DFT results

tetragonal Sc₄Ir₃Pd (P4/mmm) was studied in DFT-r2SCAN, where its real dielectric function ε1(633 nm) equals -8.0 and its Im(ε) at 633 nm equals 13.
Within DFT-r2SCAN, Sc3ZrN3 (I-43m) is found to have a real dielectric function ε1(633 nm) of -0.43 and an Im(ε) at 633 nm of 8.6.
Within DFT-r2SCAN, monoclinic Ba₂Pd₂Ga₃ (C2/m) is found to have a real dielectric function ε1(633 nm) of -0.55 and an Im(ε) at 633 nm of 14.
Within DFT-r2SCAN, tetragonal BaTa₂As₂ (I4/mmm) is found to have a real dielectric function ε1(633 nm) of 6.2 and an Im(ε) at 633 nm of 11.
Within DFT-r2SCAN, MoNi12Ge3 (P4/mmm) is found to have a real dielectric function ε1(633 nm) of -12 and an Im(ε) at 633 nm of 31.
Ba2Au4ZnSn3 (P-4m2) was studied in DFT-r2SCAN, where its real dielectric function ε1(633 nm) equals -4.6 and its Im(ε) at 633 nm equals 19.
orthorhombic ZrV₂Mo (Immm) was studied in DFT-r2SCAN, where its real dielectric function ε1(633 nm) equals 0.03 and its Im(ε) at 633 nm equals 28.
Tm4Rh7Ge6 (Im-3m) was studied in DFT-r2SCAN, where its real dielectric function ε1(633 nm) equals 8.7 and its Im(ε) at 633 nm equals 29.